First-principles data

Calculations on the yttrium silver selenide YAgSe2 (space group R3m) with r2SCAN yield a ρ_calc of 5.52 g/cm3, an energy relative to the most stable decomposition products of 32 meV atom⁻¹ and a cohesive energy Ec of 4.41 eV per atom. In experiments on YAgSe2 (orthorhombic, AgErSe2 type, P212121), the density is 5.79 g/cm³ (X-ray density).
Calculations on the iron nitride Fe5N4 (space group R3m) with r2SCAN yield a ρ_calc of 5.60 g/cm3 and a cohesive energy Ec of 4.66 eV per atom.
With r2SCAN, we obtain for ordered Cs0.5Rb0.5I (space group R-3m) a ρ_calc of 3.58 g/cm3, an energy relative to the most stable decomposition products of 5 meV atom⁻¹ and a cohesive energy Ec of 2.73 eV per atom.
With PBEsol, we obtain for the cesium tantalum niobium oxide Cs3TaNb2O9 (space group Cm) (fixed Rb3TaNb2O9 cell) (remark: doubtful) an orientationally averaged effective hole mass (harmonic average) of 1.287 m_e.
Calculations on CoSbO4 (space group Cmm2) with r2SCAN+U yield a ρ_calc of 6.26 g/cm3 and an energy relative to the most stable decomposition products of 50 meV atom⁻¹.
With AM05, we obtain for zinc-blende GaP (+1.6% equibiaxial strain in (001), other strain components zero) an orientationally averaged effective hole mass (harmonic average) of 0.196 m_e, an energy difference ΔE with respect to the unstrained lattice of 5.524 meV atom⁻¹ and an average of the two in-plane principal stresses (tension taken as positive) of 2.858 GPa. In experiments on unstrained GaP (F-43m), the hole mass is 0.5 m_e (mean value).
Calculations on ordered K0.5Na1.5Ra (space group P63/mmc) with linear response in PBEsol yield an EPC constant λ of 0.23.
With r2SCAN, we obtain for the manganese nickel aluminum antimonide Mn2Ni4AlSb (space group P4/mmm) a largest atomic magnetic moment of 3.86 μB, a net magnetization of 0.99 T, a Fermi-level spin polarization magnitude of 26 % and a min(E_non-FM) − EFM of 84 meV per magnetic atom.